rhombohedral CoLa₂Si [R3m, No. 160] by r2SCAN+rVV10 → total spin moment per formula unit 0.00 μB